r2SCAN-L gives B1 NpSb a magnetic moment of 3.92 μB/formula unit. HSE06 gives Li₂Ba₂TeO₆ (R-3m) a magnetic moment of 0.00 μB/formula unit.